Computed values

Nb₃Ti₂N₅ (I4/mmm); PET-OMat-S (machine-learned potential); unit cell volume (Z = 2): 210.5 Å³
Hf₈C₃N₂ (C2/m); r2SCAN; unit cell volume (26 atoms): 384.8 Å³
Mg₄TiSiO₈ (P3m1); PET-OMat-S (machine-learned potential); unit cell volume (Z = 1): 157.5 Å³
K₂LiP (Cmcm); r2SCAN+rVV10; unit cell volume: 447.7 Å³; number of formula units Z: 4